DFT results

The Ba<sub>Si</sub> defect in 4H-CSi (site 2a: 0 0 0) was studied in r2SCAN with HSE06 band edges, where its ε(2+/1+) − E<sub>v</sub> equals 0.78 eV, its E<sub>c</sub> − ε(2+/1+) equals 2.36 eV, its ε(1+/0) − E<sub>v</sub> equals 1.21 eV, its donor ionization energy (1+/0) equals 1.93 eV, its acceptor ionization energy (0/1−) equals 1.65 eV and its E<sub>c</sub> − ε(0/1−) equals 1.50 eV.